Computed values

- cubic Ru<sub>2</sub>HfSi (space group #225), electrons: HSE06 + SOC thermopower at 900 K for a doping level of 1e+18 cm⁻³ 74 μV/K, thermopower at 900 K for a doping level of 1e+19 cm⁻³ -535 μV/K, thermopower at 900 K for a doping level of 1e+20 cm⁻³ -398 μV/K, thermopower at 900 K for a doping level of 1e+21 cm⁻³ -202 μV/K
- monoclinic titanium pyroarsenate (space group #15), electrons: HSE06 + SOC thermopower at 900 K for a doping level of 1e+18 cm⁻³ -774 μV/K, thermopower at 900 K for a doping level of 1e+19 cm⁻³ -575 μV/K, thermopower at 900 K for a doping level of 1e+20 cm⁻³ -378 μV/K, thermopower at 900 K for a doping level of 1e+21 cm⁻³ -190 μV/K
- rhombohedral zinc hexafluorogermanate (space group #148), electrons: r2SCAN + SOC thermopower at 900 K for a doping level of 1e+18 cm⁻³ -557 μV/K, thermopower at 900 K for a doping level of 1e+19 cm⁻³ -360 μV/K, thermopower at 900 K for a doping level of 1e+20 cm⁻³ -174 μV/K
- BaBiVO5 (space group P-1), holes: r2SCAN + SOC thermopower at 900 K for a doping level of 1e+18 cm⁻³ 748 μV/K, thermopower at 900 K for a doping level of 1e+19 cm⁻³ 550 μV/K, thermopower at 900 K for a doping level of 1e+20 cm⁻³ 352 μV/K, thermopower at 900 K for a doping level of 1e+21 cm⁻³ 153 μV/K
- beta-selenium dioxide (space group #26), holes: HSE06 + SOC thermopower at 900 K for a doping level of 1e+18 cm⁻³ 789 μV/K, thermopower at 900 K for a doping level of 1e+19 cm⁻³ 590 μV/K, thermopower at 900 K for a doping level of 1e+20 cm⁻³ 394 μV/K, thermopower at 900 K for a doping level of 1e+21 cm⁻³ 208 μV/K
- trigonal SrAg<sub>2</sub>Se<sub>2</sub> (space group #164), holes: HSE06 + SOC thermopower at 900 K for a doping level of 1e+18 cm⁻³ 691 μV/K, thermopower at 900 K for a doping level of 1e+19 cm⁻³ 493 μV/K, thermopower at 900 K for a doping level of 1e+20 cm⁻³ 302 μV/K, thermopower at 900 K for a doping level of 1e+21 cm⁻³ 139 μV/K
- tetragonal strontium gallium tantalate (space group #87), holes: HSE06 + SOC thermopower at 900 K for a doping level of 1e+18 cm⁻³ 836 μV/K, thermopower at 900 K for a doping level of 1e+19 cm⁻³ 637 μV/K, thermopower at 900 K for a doping level of 1e+20 cm⁻³ 439 μV/K, thermopower at 900 K for a doping level of 1e+21 cm⁻³ 243 μV/K
- orthorhombic NbNiTe<sub>5</sub> (space group #63), electrons: HSE06 + SOC thermopower at 900 K for a doping level of 1e+18 cm⁻³ 0 μV/K, thermopower at 900 K for a doping level of 1e+19 cm⁻³ 0 μV/K, thermopower at 900 K for a doping level of 1e+20 cm⁻³ 1 μV/K, thermopower at 900 K for a doping level of 1e+21 cm⁻³ 0 μV/K
- tetragonal AgZnPS<sub>4</sub> (space group #82), electrons: r2SCAN + SOC thermopower at 900 K for a doping level of 1e+18 cm⁻³ -804 μV/K, thermopower at 900 K for a doping level of 1e+19 cm⁻³ -606 μV/K, thermopower at 900 K for a doping level of 1e+20 cm⁻³ -407 μV/K, thermopower at 900 K for a doping level of 1e+21 cm⁻³ -207 μV/K
- orthorhombic RbCu<sub>2</sub>TaTe<sub>4</sub> (space group #40), electrons: HSE06 + SOC thermopower at 900 K for a doping level of 1e+18 cm⁻³ -755 μV/K, thermopower at 900 K for a doping level of 1e+19 cm⁻³ -557 μV/K, thermopower at 900 K for a doping level of 1e+20 cm⁻³ -359 μV/K, thermopower at 900 K for a doping level of 1e+21 cm⁻³ -163 μV/K
- monoclinic cesium trifluoromethoxide (space group #14), electrons: r2SCAN + SOC thermopower at 900 K for a doping level of 1e+18 cm⁻³ -559 μV/K, thermopower at 900 K for a doping level of 1e+19 cm⁻³ -362 μV/K, thermopower at 900 K for a doping level of 1e+20 cm⁻³ -176 μV/K
- orthorhombic LiLaGe<sub>2</sub> (space group #62), holes: HSE06 + SOC thermopower at 900 K for a doping level of 1e+18 cm⁻³ 0 μV/K, thermopower at 900 K for a doping level of 1e+19 cm⁻³ 0 μV/K, thermopower at 900 K for a doping level of 1e+20 cm⁻³ 1 μV/K, thermopower at 900 K for a doping level of 1e+21 cm⁻³ 2 μV/K
- tetragonal GaOF (space group #92), electrons: r2SCAN + SOC thermopower at 900 K for a doping level of 1e+18 cm⁻³ -510 μV/K, thermopower at 900 K for a doping level of 1e+19 cm⁻³ -314 μV/K, thermopower at 900 K for a doping level of 1e+20 cm⁻³ -136 μV/K
- Nb2PdS5 (space group C2/m), electrons: r2SCAN + SOC (remark: The undoped crystal's own electrons and holes change the coefficient by 10 μV/K or more up to 10²⁰ per cm³ at 300 K, up to 10²¹ at 600 K and up to 10²¹ at 900 K, and the second set's often at heavier doping and lower temperature too. Those values, of which some even have their sign reversed, hang on the overlap, and on giving electrons and holes the same relaxation time. r2SCAN can close a real gap. HSE06 gives these bands no gap) thermopower at 900 K for a doping level of 1e+18 cm⁻³ -19 μV/K, thermopower at 900 K for a doping level of 1e+19 cm⁻³ -20 μV/K, thermopower at 900 K for a doping level of 1e+20 cm⁻³ -22 μV/K, thermopower at 900 K for a doping level of 1e+21 cm⁻³ -42 μV/K
- cubic V<sub>3</sub>Zn<sub>2</sub>N (space group #213), electrons: r2SCAN + SOC (remark: The undoped crystal's own electrons and holes change the coefficient by 10 μV/K or more up to 10²¹ per cm³ at 300 K, up to 10²¹ at 600 K and up to 10²¹ at 900 K, and the second set's often at heavier doping and lower temperature too. Those values, of which some even have their sign reversed, hang on the overlap, and on giving electrons and holes the same relaxation time. r2SCAN can close a real gap. HSE06 gives these bands no gap) thermopower at 900 K for a doping level of 1e+18 cm⁻³ 1 μV/K, thermopower at 900 K for a doping level of 1e+19 cm⁻³ 1 μV/K, thermopower at 900 K for a doping level of 1e+20 cm⁻³ -1 μV/K, thermopower at 900 K for a doping level of 1e+21 cm⁻³ -13 μV/K
- orthorhombic KAuSe (space group #63), holes: HSE06 + SOC thermopower at 900 K for a doping level of 1e+18 cm⁻³ 707 μV/K, thermopower at 900 K for a doping level of 1e+19 cm⁻³ 509 μV/K, thermopower at 900 K for a doping level of 1e+20 cm⁻³ 317 μV/K, thermopower at 900 K for a doping level of 1e+21 cm⁻³ 155 μV/K